DFT results

r2SCAN gives NpB12 (space group Fm-3m) an electric field gradient V$_{zz}$ at B of 0.93 ×10²¹ V/m², an asymmetry parameter of the electric field gradient at B of 0.95, a modulus of the boron nuclear quadrupole coupling e²Qq/h of 0.909 MHz and a position of the highest-frequency peak in the boron NQR spectrum of 0.519 MHz.
r2SCAN gives LaAgGa (space group Pmma, #51) an electric field gradient V$_{zz}$ at La of -3.04 ×10²¹ V/m², an asymmetry parameter of the electric field gradient at La of 0.16, a modulus of the lanthanum nuclear quadrupole coupling e²Qq/h of 15.2 MHz, a position of the highest-frequency peak in the lanthanum NQR spectrum of 3.24 MHz, an electric field gradient V$_{zz}$ at Ag of 14.1 ×10²¹ V/m² and an asymmetry parameter of the electric field gradient at Ag of 0.91.
r2SCAN gives MnNi$_{12}$Sn$_3$ (space group P4/mmm, #123) an electric field gradient V$_{zz}$ at Mn of 0.47 ×10²¹ V/m², an asymmetry parameter of the electric field gradient at Mn of 0.00, a modulus of the manganese nuclear quadrupole coupling e²Qq/h of 3.73 MHz and a position of the highest-frequency peak in the manganese NQR spectrum of 1.12 MHz.
r2SCAN gives Mn$_2$AuC (space group P6$_3$/mmc, #194) an electric field gradient V$_{zz}$ at Mn of 0.20 ×10²¹ V/m², an asymmetry parameter of the electric field gradient at Mn of 0.00, a modulus of the manganese nuclear quadrupole coupling e²Qq/h of 1.61 MHz, a position of the highest-frequency peak in the manganese NQR spectrum of 0.482 MHz and an asymmetry parameter of the electric field gradient at C of 0.00.